Calculated properties

Crystal	Space group	Theory	Result
Ba<sub>2</sub>CoCu<sub>2</sub>O<sub>2</sub>Se<sub>2</sub>	I4/mmm, #139	GGA-PBEsol	unit cell volume 315.4 Å³; number of formula units Z 2
Cd<sub>2</sub>Fr<sub>2</sub>STe<sub>2</sub>	C2/m, #12	r2SCAN+rVV10	unit cell volume (14 atoms) 531.6 Å³; volume per atom 37.97 Å³
cubic BaO<sub>3</sub>Zr	Pm-3m, #221	r²SCAN	unit cell volume 74.42 Å³; number of formula units Z 1; volume per atom 14.88 Å³
C<sub>3</sub>Cr<sub>5</sub>Ga<sub>2</sub>	R-3m, #166	GGA-PBEsol	unit cell volume (hexagonal axes) 308.5 Å³; number of formula units Z 3
CaPbZrTiO6	Pmm2	GGA-PBEsol	unit cell volume 132.8 Å³; number of atoms in the cell 10; volume per atom 13.28 Å³
PtSe<sub>2</sub>	P-3m1, #164	GGA-PBEsol	unit cell volume (Z = 1) 59.61 Å³
TeZn	-	LDA	unit cell volume 213.7 Å³; number of atoms in the cell 8
ZrCuPb2	P4/nmm	vdW-DF-cx	unit cell volume 172.1 Å³; number of formula units Z 2
Ni<sub>2</sub>Sc<sub>3</sub>	R-3, #148	r²SCAN	unit cell volume (hexagonal axes) 810.9 Å³; number of formula units Z 9
Ca3GaAs3	Cmce	r2SCAN+rVV10	unit cell volume (Z = 8) 1392 Å³
Ge<sub>2</sub>NbTaZr<sub>2</sub>	Immm, #71	PET-OMAD-S (machine-learned potential)	unit cell volume 218.5 Å³; number of formula units Z 2
Nb<sub>2</sub>NiPt	I4/mmm, #139	LDA	unit cell volume (Z = 2) 116.8 Å³